First-principles data

Within GGA-PBE, Cu7Sn3S10 (C2) is found to have a net magnetic moment of 0.00 μB/formula unit.
MnNpSe4 (#10) was studied in r2SCAN+rVV10, where its total spin moment equals 6.0 μB per formula unit.
Within GGA-PBE, LiYbW2O8 (#13) is found to have a net magnetic moment of 1.00 μB/formula unit.
Within r2SCAN+rVV10, RbSc2I2F5 (#139) is found to have a magnetic moment per formula unit of 0.00 μB.